Simulation summary

Within DFT (r2SCAN), Al2 La2 Mg15 in R-3m is found to have a g(E<sub>F</sub>) of 0.28 per eV per atom.
Ca1 In2 Ir4 Sn4 in I-42m was studied in DFT (r2SCAN), where its g(E<sub>F</sub>) equals 0.058 per eV per atom.